We ran GGA-PBE on B2 ScRu in Pm-3m and found that its cell volume V is 33.09 Å³ and its number of atoms in the cell is 2.

When monoclinic Au4GeSi3Y4 in #8 is calculated with PET-OMAD-S (machine-learned potential), the cell volume V (24 atoms) is 478.1 Å³.

We ran BLYP on orthorhombic CuLuS3Sr in #63 and found that its cell volume V is 546.3 Å³ and its number of atoms in the cell is 24.

We ran PET-OMat-S (machine-learned potential) on monoclinic MgSn2 in #12 (remark: doubtful: it relaxed to a cell whose proportions differ from the given one's by over 8%) and found that its cell volume V is 156.1 Å³ and its number of atoms in the cell is 6.